* dimanganese silicate (R-3, no. 148): r2SCAN+U magnetic moment 0.00 μB per formula unit
* FePd2 (Fddd): r2SCAN meta-GGA magnetic moment 3.91 μB per formula unit
* PtCoNi6 (R-3m, no. 166): LDA (VWN) (remark: another spin order may be lower) magnetic moment 5.06 μB per formula unit
* magnesium tetraphosphide (P21/c, no. 14): r2SCAN+rVV10 magnetic moment 0.00 μB per formula unit